First-principles data

C12H4Br4O2 [P21/c] by HSE06+D3(BJ) => cell volume 635.6 Å³, number of atoms in the cell 44, volume per atom 14.45 Å³
InPdAu4 [#12] by HSE => cell volume (12 atoms) 211.2 Å³
Zn4NiPtLa2 [#38] by PET-OMat-S (machine-learned potential) => unit-cell volume (Z = 2) 316.1 Å³
AlIrTi [#189] by MACE-MPA-0 (machine-learned potential) => unit cell volume 137.7 Å³, number of formula units Z 3, volume per atom 15.30 Å³
NbTiC [#156] by r²SCAN => conventional cell volume 40.62 Å³, number of atoms in the cell 3, volume per atom 13.54 Å³
AlCu2Pd [#123] by GGA-PBEsol => unit cell volume (Z = 1) 51.08 Å³, volume per atom 12.77 Å³
rock-salt terbium monoantimonide by GGA-PBE => unit cell volume (8 atoms) 240.9 Å³, volume per atom 30.11 Å³
B1 dysprosium monoarsenide by BEEF-vdW => cell volume (Z = 4) 198.5 Å³, volume per atom 24.81 Å³
Rb2NaInBr6 [Fm-3m] by r2SCAN+rVV10 => volume of the conventional unit cell 1314 Å³, number of atoms in the cell 40
B5AlN4P2 [#8] by GGA-PBE => cell volume (24 atoms) 260.0 Å³
Cr2GaC MAX phase [P63/mmc] by GGA-PBEsol => cell volume V (Z = 2) 86.08 Å³, volume per atom 10.76 Å³
AuCuHf [#129] by r²SCAN => unit-cell volume 100.6 Å³, number of formula units Z 2